Compound  Symmetry  Functional  Conventional cell volume [Å³]  Number of formula units Z  Volume per atom [Å³]
trigonal Ba<sub>3</sub>P<sub>2</sub>  P-3m1  DFT (PBEsol)  169.9  1  33.99